crystal  space group  functional  real permittivity ε′ at 633 nm  imaginary part of the dielectric constant at a wavelength of 633 nm
Hf<sub>4</sub>N  Pm-3m, no. 221  r2SCAN meta-GGA  -0.70  20
Y<sub>8</sub>CAs<sub>3</sub>Te<sub>3</sub>  R-3m, no. 166  r2SCAN+rVV10  5.5  4.4
V3Fe  Fm-3m  r2SCAN meta-GGA  0.77  34
MgNbZn6  P4/mmm  r2SCAN meta-GGA  -0.19  29